DFT results

compound	symmetry	system	method	result
CuAu-type NiPt (100)	-	-	r2SCAN+rVV10	work function 4.89 eV
In3GaSe3S	Pmc21	isolated sheet, 2 monolayers	rVV10	cleavage energy 0.32 J/m²